Calculations on a Br_F center (2-fold site) in FeAg3F7 in #65 (14.3% Br) with r²SCAN (remark: not the ground state) yield a volumetric strain based on volume per atom of 15.15 %.